DFT results

Within r2SCAN+U, Na₂MgMn₄Cl₁₃ (space group C2/m) is found to have a unit cell volume of 951.6 Å³ and a number of atoms in the cell of 40.

Within MACE-MPA-0 (machine-learned potential), CoAgAl₃ (space group P3m1) is found to have a unit cell volume (5 atoms) of 77.38 Å³.

Within PET-MAD-S 1.6 (machine-learned potential), CsBrCl₂ (space group R-3m) is found to have a unit cell volume (hexagonal axes) of 402.6 Å³ and a number of formula units Z of 3.

NaPdSi₂ (space group Cmcm) was studied in DFT-PBE, where its unit cell volume (16 atoms) equals 295.6 Å³.

Within DFT-r2SCAN, Be₂Hg₄TeSe₅ (space group Cm) is found to have a unit cell volume of 612.9 Å³ and a number of formula units Z of 2.

Cs₄Bi₂MnCl₁₂ (space group R-3m) was studied in r2SCAN+rVV10, where its unit cell volume (hexagonal axes) equals 1768 Å³ and its number of atoms in the cell equals 57.

Ac(OH)₂Cl (space group Pnma) was studied in DFT-r2SCAN, where its unit cell volume equals 348.0 Å³ and its number of atoms in the cell equals 24.

L10 PtPd was studied in OFR2, where its unit cell volume equals 29.65 Å³ and its number of atoms in the cell equals 2.

Within AM05, WC-type NbN is found to have a unit cell volume of 21.19 Å³ and a number of formula units Z of 1.

Ti₂AuZn (space group I4/mmm) was studied in DFT-PBEsol, where its unit cell volume equals 124.1 Å³ and its number of atoms in the cell equals 8.

Within DFT-PBE, MnFe₂CoPd₈ (space group Pmm2) is found to have a unit cell volume of 173.5 Å³ and a number of atoms in the cell of 12.

TlIO₃ (space group Pnma) was studied in r2SCAN+rVV10, where its unit cell volume equals 357.0 Å³, its number of atoms in the cell equals 20 and its volume per atom equals 17.85 Å³.